r2SCAN gives RuCo₅ (space group Cm) an energy above hull of 114 meV/atom, a cohesive energy of 4.87 eV/atom, a states at Fermi level of 0.65 per eV per atom, an unenhanced Sommerfeld coefficient of 9.18 mJ/(mol K²) and a density of 9.69 g/cm³.

PBEsol+DMFT gives the (110) surface of Co4Ni (space group I4/m) (3.9 Å film) an electronic heat capacity coefficient γ of 183.95 mJ/(mol K²).

PBEsol+DMFT predicts that HfTiAu2 (space group P4mm) (at 5 GPa) has an electronic heat capacity coefficient γ of 5.112 mJ/(mol K²).

PBEsol+DMFT predicts that ZnPtCoTa (space group I4̄m2) has an electronic heat capacity coefficient γ of 4.440 mJ/(mol K²).

PBEsol gives AlIn₃As₂P₂ (space group Fmm2) a lowest optical phonon at the zone centre (negative if imaginary) of 61.90 cm⁻¹, a mean linear thermal expansion coefficient at 300 K of 4.251 10⁻⁶/K, a mean Grüneisen parameter at 300 K of 0.558, a heat capacity at constant pressure at 300 K of 182.64 J/(mol K) and an entropy at 298.15 K of 263.60 J/(mol K).

PBEsol+DMFT gives TaW₂Nb (space group Immm) an electronic heat capacity coefficient γ of 6.652 mJ/(mol K²).

r2SCAN predicts that Rh₅La₂P₂ (space group P4/mmm) has an energy above hull of 46 meV/atom, a cohesive energy of 5.66 eV/atom, a states at Fermi level of 0.26 per eV per atom, an unenhanced Sommerfeld coefficient of 5.40 mJ/(mol K²) and a density of 8.98 g/cm³.

r²SCAN+U gives Fe₄CuLa₃Sr₂O₁₅ (space group R3̄m) an energy above hull of 17 meV/atom, a states at Fermi level of 0.09 per eV per atom, an unenhanced Sommerfeld coefficient of 5.0 mJ/(mol K²) and a density of 6.37 g/cm³.

r2SCAN predicts that a-CoFeB (atomic ratio Co:Fe:B = 65:5:30) (remark: a learned potential made the glass) has a vibrational entropy at 300 K of 2.72 k_B per atom and a zero-point energy of 55.3 meV/atom.

r2SCAN gives PrOs2B2 (space group Fddd) (remark: 4f levels left out) an energy above hull of 0.0 meV/atom, a states at Fermi level of 0.36 per eV per atom, an unenhanced Sommerfeld coefficient of 4.25 mJ/(mol K²), a density of 11.85 g/cm³ and a formation energy with spin-orbit coupling of -0.488 eV/atom.

r2SCAN gives Au₂MgSr (space group Pnma) an energy above hull of 0.0 meV/atom, a cohesive energy of 3.31 eV/atom, a states at Fermi level of 0.43 per eV per atom, an unenhanced Sommerfeld coefficient of 4.00 mJ/(mol K²), a density of 8.55 g/cm³ and a formation energy with spin-orbit coupling of -0.729 eV/atom.

r2SCAN gives Pt₂Li₃As (space group I4₁/amd) an energy above hull of 0.0 meV/atom, a cohesive energy of 3.89 eV/atom, a states at Fermi level of 0.24 per eV per atom, an unenhanced Sommerfeld coefficient of 3.42 mJ/(mol K²), a density of 9.98 g/cm³ and a formation energy with spin-orbit coupling of -0.712 eV/atom.